Simulation summary

- P<sub>15</sub>S<sub>2</sub> (Pc): r2SCAN+D4 net moment 0.00 μB per atom
- CuBe<sub>2</sub>GaTe<sub>4</sub> (I-42m): r2SCAN meta-GGA net moment 0.00 μB per atom
- Zr<sub>2</sub>Au<sub>3</sub> (P4/nmm): r2SCAN meta-GGA net moment 0.05 μB per atom
- Ba<sub>4</sub>YFe<sub>3</sub>O<sub>12</sub> (P-1): r2SCAN+U net moment 0.00 μB per atom